Computed values

PET-MAD-S 1.6 (machine-learned potential) predicts that Al$_6$NiCu$_2$Ru$_3$ in Cmmm has a volume of the conventional unit cell (Z = 2) of 309.9 Å³.

hybrid DFT (HSE06) gives Lu$_2$PbF$_8$ in P2$_1$/m a unit cell volume of 296.6 Å³ and a number of formula units Z of 2.

r2SCAN+rVV10 predicts that InPbRbBr$_6$ in P$\bar{3}$1c has a unit cell volume of 673.4 Å³, a number of atoms in the cell of 18 and a volume per atom of 37.41 Å³.

DFT-PBEsol predicts that In$_2$Hf$_4$BN in P$\bar{3}$m1 has a volume of the unit cell (Z = 1) of 139.7 Å³.